Within r2SCAN+rVV10, at 300 K with vibrations, Rb₂CuCl₄ in Cmce, #64 is found to have a conventional cell volume (28 atoms) of 796.0 Å³.